RbBiSeS (space group R3m) by r²SCAN+rVV10 shifted to the HSE06 gap -> calculated optical absorption onset relative to E_g 0.56 eV, photon energy at which the direct absorption coefficient reaches 10 μm⁻¹ 2.67 eV, absorption coefficient at 589 nm from direct transitions 0.00 per μm, maximum theoretical PV efficiency for a 0.5-micrometer-thick absorber (direct absorption only) 10.6 %
Ag2CoPdF6 (space group P-1) by r²SCAN+U -> effective mass of electrons 5.90 m0
Y6WO12 (space group R-3), electrons in the conduction band by r²SCAN+SOC (remark: The electrons are so heavy that they may hop rather than move in bands, which the calculation assumes) -> thermopower at 600 K for a doping level of 1e+18 cm⁻³ -773 μV K⁻¹, thermopower at 600 K for a doping level of 1e+19 cm⁻³ -575 μV K⁻¹, thermopower at 600 K for a doping level of 1e+20 cm⁻³ -376 μV K⁻¹, thermopower at 600 K for a doping level of 1e+21 cm⁻³ -171 μV K⁻¹
Sr3Ca2YTe6 (space group C2/m) by r²SCAN+rVV10 -> bare plasma frequency ω_pl 2.36 eV, √⟨v_F²⟩ 5.58 ×10⁵ m/s, ρ_0 × λ 51.1 ×10⁻¹⁶ Ω m², smallest intraband plasma frequency 2.05 eV, largest intraband plasma frequency 2.67 eV, ρλ along the most favorable axis 42.5 ×10⁻¹⁶ Ω m²
DyPSe3S (space group P-1), interstitial S (S_i), optimal growth conditions for forming the defect by r²SCAN+rVV10 with HSE06 band edges -> defect formation energy with E_F halfway between the VBM and CBM 0.87 eV
Sr2Ni(SeO3)3 (space group P-1) by r²SCAN+U -> Sr a-axis RMS displacement at 298 K 0.107 Å, root-mean-square displacement of strontium atoms along b at 298 K 0.103 Å, u_rms,∥c(Sr, 298 K) 0.094 Å, Ni a-axis RMS displacement at 298 K 0.088 Å, root-mean-square displacement of nickel atoms along b at 298 K 0.094 Å, u_rms,∥c(Ni, 298 K) 0.090 Å
ordered In0.8Ga0.2Sb (space group R-3m) by TASK -> calculated energy band gap 0.00 eV [experimental value: In0.8Ga0.2Sb (alloy, F-43m): band gap = 0.23 eV (polycrystal, 300 K, electrical and optical)]
Ca2Ir2Ga3 (space group C2/m) by r²SCAN -> spectral position of the reflectivity minimum 420 nm, reflectivity at the dip wavelength 39 %
Ga2MoO6 (space group P42/mnm) by r²SCAN -> frequency-pressure slope of the highest phonon mode 4.9 cm-1/GPa, −∂ln ν/∂ln V for the topmost phonon mode 1.27, minimum of −∂ln ω_i/∂ln V over modes with ω_i ≥ 50 cm-1 -4.6, B 218 GPa
Ti5VFe4 (space group P4/mmm) by r²SCAN -> mean Bader charge on titanium atoms 1.21 e, mean Bader charge on vanadium atoms -0.54 e, mean Bader charge on iron atoms -1.37 e
TaW7 (space group C2/m), -1.6% uniaxial strain along [100] by HSE06 -> DOS within ~0.2 eV of E_F 0.263 states/eV per atom, E_strain 4.894 meV atom⁻¹, uniaxial stress σ (positive in tension) -6.625 GPa
SrCa2(TeO3)3 (space group P21) by r²SCAN -> number of 5s electrons per tellurium atom in filled states 1.3, barycentre of the filled part of the Te 5s band referenced to the valence band edge E_v -7.88 eV, number of 5p electrons per tellurium atom in filled states 2.0, barycentre of the filled part of the Te 5p band referenced to the valence band edge E_v -3.74 eV, number of 2p electrons per oxygen atom in filled states 5.1, barycentre of the filled part of the O 2p band referenced to the valence band edge E_v -1.96 eV